## TiBeSi (space group P6_3/mmc, #194)
GGA-PBEsol results
phonon-limited TCR at room temperature: 0.43 % per K

## Ca2Pt2Cd (space group Immm, #71)
GGA-PBEsol results
phonon-limited TCR at room temperature: 0.35 % per K

## NaCl-type lutetium monosulfide
GGA-PBEsol results
phonon-limited TCR at room temperature: 0.35 % per K